{"formula": "tetragonal dichromium boride", "case": "at 1.5 GPa", "xc": "r2SCAN meta-GGA", "density of states within about 0.2 eV of the Fermi level [states/eV per atom]": 0.742}
{"formula": "orthorhombic ordered Mg0.5Hg0.25Zn0.25Te", "sg": "#25", "xc": "DFT (PBEsol)", "volume [Å³ per atom]": 32.2}
{"formula": "orthorhombic VCaO3", "sg": "#62", "xc": "HSE06, on the structure from r2SCAN+U, of the electrons alone, at long wavelengths", "birefringence": 0.116, "refractive index": 2.451}
{"formula": "CdPdH2F8", "sg": "C2/m", "xc": "r2SCAN+rVV10 shifted to the HSE06 gap", "onset of direct absorption at 1 per μm [eV]": 4.84, "calculated onset above band gap [eV]": 0.71, "onset of direct absorption at 10 per μm [eV]": 5.73, "direct absorption at 589 nm [per μm]": 0.00, "efficiency of an ideal solar cell 0.5 μm thick by direct absorption [%]": 0.0}
{"formula": "wurtzite gallium nitride", "sg": "#186", "case": "As_N-P_N complex", "xc": "HSE06 hybrid DFT", "binding energy (positive if they attract) (As_N(+1) + P_N(+1) → As_N–P_N(+2)) [eV]": 1.44, "binding energy (positive if they attract) (As_N(+1) + P_N(0) → As_N–P_N(+1)) [eV]": 0.62, "binding energy (positive if they attract) (As_N(0) + P_N(0) → As_N–P_N(0)) [eV]": -0.02}
{"formula": "trigonal Zn5CdS3Te3", "sg": "#156", "xc": "PET-OMAD-S (machine-learned potential)", "formation energy [eV per atom]": -0.50}
{"formula": "SrGa2O4", "sg": "P21/c", "xc": "B3LYP", "calculated least direct gap [eV]": 5.10}
{"formula": "monoclinic calcium magnesium metasilicate (CaMgSi2O6)", "sg": "#15", "case": "V_O center, frac. coords [0.13, 0.1, 0.69], Wyckoff symbol 8f", "xc": "r2SCAN with HSE06 band edges", "remark": "further charges may be stable", "zero phonon line (hole capture at charge 0) [eV]": 3.48, "relaxation energy (hole capture at charge 0) [eV]": 2.03, "mean phonon energy (hole capture at charge 0) [meV]": 57, "lower bound on the Huang Rhys factor (hole capture at charge 0)": 35.8, "classical barrier to nonradiative capture (hole capture at charge 0) [eV]": 0.26, "emission peak if radiative (hole capture at charge 0) [eV]": 1.45}
{"formula": "monoclinic BiLa6P2Te3", "sg": "#12", "xc": "r2SCAN+rVV10", "nearest neighbours (La–P) [Å]": 2.97, "nearest neighbours (La–Te) [Å]": 3.18, "nearest neighbours (La–Bi) [Å]": 3.19}
{"formula": "tetragonal Rh3NiLa2Ge4", "sg": "#115", "xc": "r2SCAN meta-GGA", "electrons per atom (filled shells, Rh 4d)": 8.4, "band centre from the Fermi level (filled shells, Rh 4d) [eV]": -2.74, "electrons per atom (filled shells, Ge 4s)": 1.4, "band centre from the Fermi level (filled shells, Ge 4s) [eV]": -9.05, "electrons per atom (filled shells, Ge 4p)": 2.8, "band centre from the Fermi level (filled shells, Ge 4p) [eV]": -3.32}
{"formula": "BaLaZnAmO5", "sg": "Fmmm", "xc": "r2SCAN meta-GGA", "magnetic moment [μB per atom]": 0.67}
{"formula": "tetragonal Ni2SrAs2", "sg": "#139", "xc": "DFT (PBEsol)", "magnetic moment [μB per atom]": 0.00}
{"formula": "trigonal HfS2(0001) covered by hexagonal Sr3GaN3(0001)", "xc": "r2SCAN+rVV10", "work of separation [J/m²]": 0.58, "shortest distance across [Å]": 3.18, "interface dipole [eV]": -1.68}
{"formula": "rhombohedral ordered K2Se0.5Te0.5", "sg": "#166", "xc": "r2SCAN meta-GGA", "remark": "doubtful: two programs disagree under PBEsol", "hole mass (harmonic mean over directions) [m_e]": 2.253}
{"formula": "monoclinic ReBrCl3", "sg": "#12", "xc": "r2SCAN+rVV10", "volume [Å³ per atom]": 23.7}
{"formula": "orthorhombic ZnNa2S2", "sg": "#72", "case": "neutral V_Na center, Na-rich", "xc": "r2SCAN meta-GGA", "unrelaxed formation energy [eV]": 3.54}
{"formula": "tetragonal Cu2NbTi3", "sg": "#123", "xc": "DFT (PBEsol)", "remark": "without LO-TO splitting", "highest zone-center phonon [cm⁻¹]": 260}
{"formula": "Mo(110)/rutile-structured TiO2(101) interface", "xc": "r2SCAN+rVV10 with HSE06 band edges", "electron barrier [eV]": 0.51}
{"formula": "Ni3Ga2As", "sg": "Pnma", "case": "(031) surface, no spin", "xc": "r2SCAN meta-GGA", "work function [eV]": 4.50}
{"formula": "monoclinic GaBeCuSe3", "sg": "#8", "xc": "r2SCAN meta-GGA", "highest polar longitudinal frequency [cm-1]": 532}
{"formula": "Tl2HfSb2O6", "sg": "C2/m", "xc": "r2SCAN + SOC", "valence spin splitting [meV]": 0.00, "valence spin splitting coefficient α [eV Å]": 0.00, "conduction spin splitting [meV]": 0.00, "conduction spin splitting coefficient α [eV Å]": 0.00}
{"formula": "hexagonal InZr4N3", "sg": "#194", "xc": "DFT (PBEsol)", "density of states within about 0.4 eV of the Fermi level [states/eV per atom]": 0.281}
{"formula": "Pd3In", "sg": "Pm-3m", "xc": "HSE06 hybrid DFT", "density of states within about 0.4 eV of the Fermi level [states/eV per atom]": 0.532}
{"formula": "rhombohedral Al6InN7", "sg": "#160", "case": "+0.5% axial strain in the [0001] direction", "xc": "r2SCAN meta-GGA", "lowest optical phonon at the zone centre (negative if imaginary) [cm⁻¹]": 69.21, "mean electronic relative permittivity": 4.669, "long-wavelength refractive index (mean over directions)": 2.161}